Computed values

[r2SCAN shifted to the HSE06 gap] CsCO3 [P21/c, monoclinic]: refractive index (589 nm, 15° from c) = 1.54, refractive index at 589 nm in a direction 16° from the a axis = 1.62, index of refraction for b-polarized light (589 nm) = 1.62